Simulation summary

IrAsSe [No. 29], electron transport by HSE06 with spin–orbit coupling -> thermoelectric power at 600 K and a carrier density of 1e+18 cm⁻³ -539 μV K⁻¹, thermoelectric power at 600 K and a carrier density of 1e+19 cm⁻³ -342 μV K⁻¹, thermoelectric power at 600 K and a carrier density of 1e+20 cm⁻³ -164 μV K⁻¹, thermoelectric power at 600 K and a carrier density of 1e+21 cm⁻³ -90 μV K⁻¹
AlNb3(PO4)6 [No. 146], electron transport by r²SCAN with spin–orbit coupling (remark: The electrons are so heavy that they may hop rather than move in bands, which the calculation assumes) -> thermoelectric power at 600 K and a carrier density of 1e+18 cm⁻³ -770 μV K⁻¹, thermoelectric power at 600 K and a carrier density of 1e+19 cm⁻³ -572 μV K⁻¹, thermoelectric power at 600 K and a carrier density of 1e+20 cm⁻³ -374 μV K⁻¹, thermoelectric power at 600 K and a carrier density of 1e+21 cm⁻³ -176 μV K⁻¹